First-principles data

[r2SCAN + SOC] Mg3ZnO4 [Cm], hole carriers: S (300 K, doping 1e+18 cm⁻³) = 732 μV/K, S (300 K, doping 1e+19 cm⁻³) = 534 μV/K, S (300 K, doping 1e+20 cm⁻³) = 339 μV/K, S (300 K, doping 1e+21 cm⁻³) = 155 μV/K